| compound | space group | functional | result |
|---|---|---|---|
| Hf2N3Si | C2/m | PET-OMat-S (machine-learned potential) | unit cell volume 254.2 Å³; number of formula units Z 4 |
| CdGaGeInN4 | Pc | r2SCANh | unit cell volume 209.4 Å³; number of formula units Z 2 |
| Au3PSe4 | Pmn21 | r²SCAN | unit cell volume 395.6 Å³; number of formula units Z 2 |
| delta-B2H8Mg | - | r²SCAN | unit cell volume (Z = 2) 188.1 Å³ |
| CdTe3Zn2 | P3m1 | PET-MAD-S 1.6 (machine-learned potential) | unit cell volume 183.9 Å³; number of atoms in the cell 6 |
| Al2InN3 | I4/mmm | PET-OMat-S (machine-learned potential) | unit cell volume (12 atoms) 122.4 Å³ |
| Be2Cl2I4Zn | Ibam | r2SCAN+rVV10 | unit cell volume 1182 Å³; number of atoms in the cell 36 |
| O5Sn3Ti | P21/c | r2SCAN+rVV10 | unit cell volume (Z = 4) 573.8 Å³; volume per atom 15.94 Å³ |